{"compound": "Hf4C3O", "space_group": "Cmmm, No. 65", "method": "r²SCAN", "adhesion work on the Mg(0001) surface (r2SCAN meta-GGA) [J/m^2]": 1.06, "r2SCAN interface energy with Mg(0001) [J/m^2]": 1.31, "wetting ratio Wad/2γ with Mg(0001) (r²SCAN)": 0.87}